HSE06 with independent particles, at 248 nm run on tetragonal ZrSiO4 in I41/amd, No. 141 finished: optical birefringence at λ = 248 nm calculated from HSE06 bands (provided ħω is below the direct bandgap) = 0.065, HSE06 refractive index at 248 nm (for photon energies below the direct gap) = 2.04